First-principles data

Compound & Space group & Theory & Result \\
\hline
tetragonal Ga3HfPt4Sr2 & P-4m2 & r2SCAN & nearest neighbours (Pt–Ga) 2.54 Å; nearest neighbours (Hf–Pt) 2.67 Å; nearest neighbours (Sr–Ga) 3.28 Å \\
hexagonal Al2FeH10Zr6 & P-62c & r2SCAN & nearest neighbours (Fe–H) 1.69 Å; nearest neighbours (Zr–H) 2.04 Å; nearest neighbours (Al–Al) 2.79 Å \\
henmilite (B2Ca2CuH12O12) & P-1 & r²SCAN+U & nearest neighbours (H–O) 0.96 Å; nearest neighbours (B–O) 1.47 Å; nearest neighbours (Cu–O) 1.94 Å; nearest neighbours (Ca–O) 2.38 Å \\
triclinic C10H5ClO3 & P-1 & r²SCAN+rVV10 & nearest neighbours (C–H) 1.08 Å; nearest neighbours (C–O) 1.22 Å; nearest neighbours (C–C) 1.36 Å; nearest neighbours (C–Cl) 1.72 Å \\
hexagonal CoSb3Ti5 & P63/mcm & r2SCAN & nearest neighbours (Ti–Co) 2.50 Å; nearest neighbours (Ti–Ti) 2.71 Å; nearest neighbours (Ti–Sb) 2.79 Å \\
orthorhombic BrN2Nd3Se & Pnma & r²SCAN+rVV10 & nearest neighbours (Nd–N) 2.16 Å; nearest neighbours (Nd–Se) 2.92 Å; nearest neighbours (Nd–Br) 3.08 Å \\
tetragonal Ga4MgSc5 & P4/mmm & r2SCAN & nearest neighbours (Sc–Ga) 2.87 Å; nearest neighbours (Sc–Mg) 3.06 Å \\
Y4CBi2 & I4/mmm & r²SCAN+rVV10 & nearest neighbours (Y–C) 2.41 Å; nearest neighbours (Y–Bi) 3.20 Å \\